## Fe3Co2Ni (P4/mmm)
AM05 results
total magnetic moment: 12.20 μB per formula unit

## CO2-V
optB86b-vdW results
magnetic moment per formula unit: 0.00 μB

## Co2Sb2O5 (P2_1/c)
r2SCAN+U+rVV10 results
magnetic moment: 0.00 μB per formula unit

## TaW4 (I4/m)
r2SCAN results
magnetic moment: 0.00 μB/formula unit

## FeCo2Pd (P-6m2)
LDA results
remark: another spin order may be lower
magnetic moment per formula unit: 6.10 μB

## Mo2FeB (Cmcm)
r2SCAN results
net magnetic moment: 0.00 μB per formula unit

## Mn2Si3 (P-4c2)
r2SCAN results
net moment per formula unit: 2.0 μB

## Mn3HF5 (I4_1md)
r2SCAN+U results
net moment m per formula unit: 0.00 μB

## Aurivillius-phase BaBi2Ta2O9 (I4/mmm)
HSE06 results
total spin moment per formula unit: 0.00 μB

## NiAgZnBi2 (P4/nmm)
r2SCAN+rVV10 results
total moment μ_tot: 0.00 μB per formula unit

## Hf2Ta4W2N9 (Amm2)
r2SCAN results
total magnetic moment: 0.00 μB/formula unit

## Ba2ScFeO6 (Fm-3m)
HSE06 results
remark: other calculations of this phase find no net moment
magnetic moment: 3.0 μB/formula unit

## MgBO2F (Pbca)
r2SCAN results
magnetic moment per formula unit: 0.00 μB

## Ca4Zr5Te4O26 (C2)
r2SCAN results
total spin moment per formula unit: 0.00 μB

## Zr2ON2 (Ibca)
HSE06 results
magnetic moment per formula unit: 0.00 μB

## CuFeOS (P3m1)
r2SCAN results
remark: not the ground state
total spin moment: 4.50 μB per formula unit

## VPt7 (Fm-3m)
PBEsol results
remark: doubtful; another spin order may be lower
magnetic moment per formula unit: 1.17 μB

## La3AgSnSe7 (P63)
HSE06 results
total magnetic moment per formula unit: 0.00 μB

## Pt3Tl (Pm-3m)
r2SCAN results
total spin moment per formula unit: 0.00 μB

## Ni2O3 (C2/m)
r2SCAN+U results
remark: the magnetic order is undecided
magnetic moment: 0.00 μB/formula unit

## SrYAgSe3 (Cmcm)
HSEsol results
magnetic moment: 0.00 μB per formula unit

## SrCaNi2O4 (I4/mmm)
PBEsol results
magnetic moment per formula unit: 0.80 μB

## RbTlTe2 (I4/mcm)
PBE results
magnetic moment per formula unit: 0.00 μB

## V3O4F2 (Pmn2_1)
r2SCAN+U results
magnetic moment: 5.00 μB/formula unit